- NbO2 (P63/mmc, #194): PBE+D3(BJ) cell volume (6 atoms) 74.05 Å³
- Ca3GeN3 (R-3, #148): r2SCANh volume of the conventional unit cell (hexagonal axes, Z = 6) 674.5 Å³
- Mg3Zn2O5 (I4/mmm, #139): r2SCAN+D3(BJ)-ATM unit cell volume 187.9 Å³, number of atoms in the cell 20
- ZrO2 (P42/nmc): DFT-LDA volume of the conventional unit cell 65.06 Å³, number of formula units Z 2, volume per atom 10.84 Å³
- Ge3Sn4Si (I-42m, #121): SevenNet-l3i5 (machine-learned potential) volume of the conventional unit cell 453.6 Å³, number of formula units Z 2
- La2Ni9Si6 (P6/mmm, #191): GGA-PBE volume of the conventional unit cell 258.7 Å³, number of atoms in the cell 17
- PrZn (Cmcm, #63): GGA-PBE volume of the conventional unit cell 207.7 Å³, number of atoms in the cell 8
- beta-acetonitrile (C2H3N): r2SCAN+D3(BJ) unit cell volume (Z = 4) 228.0 Å³
- InGaTeO6 (P312, #149): HSE06 hybrid DFT volume of the unit cell 102.5 Å³, number of atoms in the cell 9
- CaAl2Se4 (I-4, #82): GGA-PBE cell volume V (Z = 2) 384.0 Å³
- NaCl-type CdSe: r2SCAN meta-GGA unit-cell volume 184.8 Å³, number of atoms in the cell 8, volume per atom 23.10 Å³
- Sr4GeTeI2 (P2/m, #10): HISS unit cell volume (8 atoms) 311.5 Å³
- BiAl(BO3)2 (R-3, #148): r2SCANh unit cell volume (hexagonal axes) 303.3 Å³, number of atoms in the cell 30
- KZnCrCl6 (P-31c): r2SCAN+U+rVV10 conventional cell volume (18 atoms) 458.6 Å³
- BaMn2P2 (I4/mmm, #139): optB86b-vdW volume of the unit cell 181.3 Å³, number of atoms in the cell 10, volume per atom 18.13 Å³
- C40 CrSi2 (P6222): DFT-LDA cell volume V (9 atoms) 102.2 Å³, volume per atom 11.35 Å³
- InNbO4 (F-43m, #216): HSE06 hybrid DFT cell volume (24 atoms) 699.3 Å³, volume per atom 29.14 Å³
- AlCl3 (C2/m, #12): PBE+D3(BJ) unit-cell volume 357.8 Å³, number of formula units Z 4
- Co3NiGe4 (C2/m, #12): SevenNet-0 (machine-learned potential) unit cell volume (16 atoms) 215.1 Å³, volume per atom 13.44 Å³
- Ta3Nb5Pt2 (Amm2, #38): SCAN+rVV10 volume of the conventional unit cell 339.3 Å³, number of atoms in the cell 20, volume per atom 16.97 Å³
- Nb2Sn (Cmmm): SevenNet-0 (machine-learned potential) unit cell volume (Z = 4) 233.7 Å³
- Nb6CN5 (Amm2, #38): HSE06 hybrid DFT conventional cell volume 272.7 Å³, number of atoms in the cell 24
- K4PdH4Te (I4/mmm, #139): r2SCAN meta-GGA volume of the conventional unit cell (20 atoms) 524.4 Å³
- MgV3N (Pm-3m, #221): PET-OMat-S (machine-learned potential) volume of the conventional unit cell 64.29 Å³, number of atoms in the cell 5